Q: What does r2SCAN meta-GGA give for the yttrium niobium nitride YNb₄N₃ in R3̄m, No. 166?
A: The cell volume (hexagonal axes, 24 atoms) is 329.3 Å³.

Q: What does r2SCAN meta-GGA give for the hafnium zirconium vanadium germanide HfZrV₂Ge₂ in P4mm, No. 99?
A: The conventional cell volume is 99.74 Å³ and the number of atoms in the cell is 6.

Q: What does SevenNet-l3i5+D3(BJ) (machine-learned potential) give for the cadmium fluoride CdF₂ in Pnma, No. 62?
A: The unit cell volume is 149.5 Å³ and the number of formula units Z is 4.

Task: estimate the r2SCAN meta-GGA result for Al₂SrS₂Se₂ in Cccm, No. 66.
Answer: volume of the conventional unit cell 712.7 Å³, number of formula units Z 4 and volume per atom 25.45 Å³

Q: What does r2SCAN meta-GGA give for the nickel beryllium silicide Ni₂BeSi in Fm3̄m, No. 225?
A: The cell volume V is 156.6 Å³ and the number of atoms in the cell is 16.

Task: estimate the MS2 result for Pb2RuTaO6 in P4/mmm.
Answer: cell volume V 128.9 Å³ and number of formula units Z 1

Q: What does GGA-PBEsol give for the vanadium germanide VGe₂ in I4/mmm, No. 139?
A: The conventional cell volume (Z = 2) is 85.63 Å³.

Task: estimate the GGA-PBEsol result for the yttrium indium bismuth oxide Y₂InBiO₇ in Ama2, No. 40.
Answer: unit cell volume (44 atoms) 588.5 Å³

Task: estimate the HSE06 hybrid DFT result for intermetallic ZrPb in Cmcm, No. 63.
Answer: conventional cell volume (8 atoms) 195.7 Å³

Q: What does r2SCAN meta-GGA give for the potassium bismuth selenide KBiSe₂ in P4/mbm, No. 127?
A: The conventional cell volume (Z = 2) is 239.3 Å³.

Task: estimate the LDA+U result for Cd₃MgS₂Te₂ in Fmm2, No. 42.
Answer: conventional cell volume (32 atoms) 892.0 Å³

Task: estimate the r2SCAN meta-GGA result for Sn₂Si₃C₃ in Pm, No. 6.
Answer: conventional cell volume (Z = 1) 120.8 Å³ and volume per atom 15.09 Å³

Q: What does PET-MAD-S 1.6 (machine-learned potential) give for the titanium molybdenum silicide TiMoSi₄ in Amm2, No. 38?
A: The cell volume (Z = 2) is 165.6 Å³.

Task: estimate the GGA-PBE result for trigonal Te in P3221.
Answer: cell volume V (3 atoms) 105.0 Å³ and volume per atom 35.00 Å³

Q: What does r2SCAN meta-GGA give for intermetallic Ta₄W₃ in I4/mmm, No. 139?
A: The cell volume is 237.7 Å³ and the number of atoms in the cell is 14.

Q: What does HSE06 hybrid DFT give for intermetallic Zr₂Co₂Cu in C2/c, No. 15?
A: The unit-cell volume (Z = 4) is 307.5 Å³.

Task: estimate the GGA-PBE result for Ta3NbC4 in Pmm2.
Answer: unit cell volume 92.92 Å³ and number of formula units Z 1

Task: estimate the HSE06 hybrid DFT result for Mn₂GeWO₆ in P2₁/c, No. 14.
Answer: volume of the unit cell 206.4 Å³ and number of formula units Z 2

Q: What does MACE-MPA-0 (machine-learned potential) give for the sodium lithium palladium oxide NaLiPd₃O₄ in Imm2, No. 44?
A: The unit cell volume (18 atoms) is 219.0 Å³.

Task: estimate the r2SCAN meta-GGA result for intermetallic Mg₅Al₂Zn in Amm2, No. 38.
Answer: unit cell volume 309.8 Å³, number of formula units Z 2 and volume per atom 19.36 Å³

Task: estimate the GGA-PBEsol result for K4BeP2 in R-3m.
Answer: unit-cell volume (hexagonal axes) 658.3 Å³, number of formula units Z 3 and volume per atom 31.35 Å³

Task: estimate the r2SCAN meta-GGA result for Cs6OTe2 in P-3m1.
Answer: unit-cell volume 387.6 Å³ and number of atoms in the cell 9

Task: estimate the r2SCAN meta-GGA result for intermetallic Hf₃Os₂Hg₂ in I4/mmm, No. 139.
Answer: cell volume V 266.3 Å³ and number of atoms in the cell 14

Task: estimate the MS0 result for the lanthanum platinum phosphide LaPt₂P in Cmmm, No. 65.
Answer: unit cell volume 306.2 Å³ and number of atoms in the cell 16